| compound | space group | functional | enthalpy of formation [eV atom⁻¹] |
|---|---|---|---|
| Ce3PuO7 | Cmcm | r2SCAN+U | -3.7 |
| RaH2 | P6_3/mmc | DFT-r2SCAN | -0.5 |